[r2SCAN] rhombohedral GaHf4S8 (R-3m): PDOS(E_F) of gallium 4s orbitals per eV per atom of Ga = 0.030, PDOS(E_F) of gallium 4p orbitals per eV per atom of Ga = 0.042, PDOS(E_F) of hafnium 5d orbitals per eV per atom of Hf = 0.74, PDOS(E_F) of sulfur 3p orbitals per eV per atom of S = 0.092
[r2SCAN+rVV10] monoclinic La6P2Se3Si (C2/m): PDOS(E_F) of lanthanum 5d orbitals per eV per atom of La = 0.50, PDOS(E_F) of lanthanum 4f orbitals per eV per atom of La = 0.072, PDOS(E_F) of silicon 3p orbitals per eV per atom of Si = 0.15, PDOS(E_F) of phosphorus 3p orbitals per eV per atom of P = 0.058, PDOS(E_F) of selenium 4p orbitals per eV per atom of Se = 0.057
[r2SCAN] Ni2PtSb6 (P-31m): PDOS(E_F) of nickel 3d orbitals per eV per atom of Ni = 0.30, PDOS(E_F) of platinum 5d orbitals per eV per atom of Pt = 0.13, PDOS(E_F) of antimony 5s orbitals per eV per atom of Sb = 0.061, PDOS(E_F) of antimony 5p orbitals per eV per atom of Sb = 0.21
[r2SCAN] cubic MnRh2Zn (Fm-3m): PDOS(E_F) of manganese 3d orbitals per eV per atom of Mn = 0.44, PDOS(E_F) of rhodium 4d orbitals per eV per atom of Rh = 0.80, PDOS(E_F) of zinc 3d orbitals per eV per atom of Zn = 0.017
[r2SCAN] TiMnSi (Pnma): PDOS(E_F) of titanium 3d orbitals per eV per atom of Ti = 0.31, PDOS(E_F) of manganese 3d orbitals per eV per atom of Mn = 0.22, PDOS(E_F) of silicon 3p orbitals per eV per atom of Si = 0.048
[r2SCAN] tetragonal Co2Ga2La3N3 (I4/mmm): PDOS(E_F) of lanthanum 5d orbitals per eV per atom of La = 0.27, PDOS(E_F) of lanthanum 4f orbitals per eV per atom of La = 0.049, PDOS(E_F) of cobalt 3d orbitals per eV per atom of Co = 0.98, PDOS(E_F) of gallium 4s orbitals per eV per atom of Ga = 0.022, PDOS(E_F) of gallium 4p orbitals per eV per atom of Ga = 0.18, PDOS(E_F) of nitrogen 2p orbitals per eV per atom of N = 0.13
[r2SCAN] hexagonal AuCoSe2 (P63/mmc): PDOS(E_F) of cobalt 3d orbitals per eV per atom of Co = 0.090, PDOS(E_F) of gold 5d orbitals per eV per atom of Au = 0.012, PDOS(E_F) of selenium 4p orbitals per eV per atom of Se = 0.053
[r2SCAN] monoclinic Au2Ba8P (C2/m): PDOS(E_F) of barium 5d orbitals per eV per atom of Ba = 0.72, PDOS(E_F) of gold 5d orbitals per eV per atom of Au = 0.018, PDOS(E_F) of phosphorus 3p orbitals per eV per atom of P = 0.19
[r2SCAN] Ca8MgPt2 (C2/m): PDOS(E_F) of calcium 3d orbitals per eV per atom of Ca = 0.62, PDOS(E_F) of platinum 5d orbitals per eV per atom of Pt = 0.094
[r2SCAN] tetragonal MnPt2Rh (P4/mmm): PDOS(E_F) of manganese 3d orbitals per eV per atom of Mn = 0.28, PDOS(E_F) of rhodium 4d orbitals per eV per atom of Rh = 1.07, PDOS(E_F) of platinum 5d orbitals per eV per atom of Pt = 0.62
[r2SCAN+U] cubic CaCu3Ni4O12 (Im-3): PDOS(E_F) of calcium 3d orbitals per eV per atom of Ca = 0.011, PDOS(E_F) of copper 3d orbitals per eV per atom of Cu = 0.052, PDOS(E_F) of nickel 3d orbitals per eV per atom of Ni = 0.20, PDOS(E_F) of oxygen 2p orbitals per eV per atom of O = 0.22
[r2SCAN] AcInIO6 (P312): PDOS(E_F) of indium 5s orbitals per eV per atom of In = 0.005, PDOS(E_F) of indium 5p orbitals per eV per atom of In = 0.001, PDOS(E_F) of actinium 6d orbitals per eV per atom of Ac = 0.026, PDOS(E_F) of actinium 5f orbitals per eV per atom of Ac = 0.010, PDOS(E_F) of iodine 5p orbitals per eV per atom of I = 0.001, PDOS(E_F) of oxygen 2p orbitals per eV per atom of O = 0.072